Q: What does r2SCAN+rVV10 give for Ba4In2Te2Se5 (P4/mbm) (calculated at 600 K)?
A: The κ_ph is 0.55 W/mK, the lattice thermal conductivity without isotope scattering is 0.55 W/mK, the polycrystalline lattice thermal conductivity (100 nm grain size) is 0.49 W/mK, the lattice thermal diffusivity α_L is 0.43 mm²/s, the volumetric heat capacity at constant volume is 1.27 MJ/(m³ K) and the heat-capacity-weighted mean anharmonic linewidth relative to frequency (%) is 4.8.